First-principles data

r2SCAN + spin-orbit coupling run on PrTeCl (P4/nmm) (remark: The undoped crystal's own electrons and holes change the coefficient by 10 μV/K or more up to 10¹⁸ per cm³ at 600 K and up to 10¹⁹ at 900 K, and the second set's often at heavier doping and lower temperature too. Those values hang on the gap, and on giving electrons and holes the same relaxation time. r2SCAN usually makes a gap too narrow. In the DFT code and without spin-orbit coupling, HSE06 gives these bands a gap of 1.01 eV) finished: σ/τ (undoped, 300 K) = 0.00020 ×10¹⁸ per Ω m s, σ/τ (undoped, 600 K) = 0.043 ×10¹⁸ per Ω m s, σ/τ (undoped, 900 K) = 0.33 ×10¹⁸ per Ω m s
r2SCAN+rVV10 run on MnSbSe4 (C2/m) finished: calculated single-layer band gap = 0.00 eV
r²SCAN run on TlGaO2 (Ima2) finished: electron density-of-states effective mass = 1.4 m₀, effective conduction band density of states (300 K) = 4e+19 cm⁻³, energy separation to the next conduction band = 1.49 eV, effective mass (holes) = 1.6 m₀, hole density-of-states effective mass = 3.1 m₀, effective density of states at the valence band edge at room temperature = 1.3e+20 cm⁻³
r²SCAN run on rock-salt MnN (Fm-3m), (100) surface (remark: on (100), O next to Mn, H to N) finished: r2SCAN energy of H2O fragments coadsorbed on neighboring sites = -0.01 eV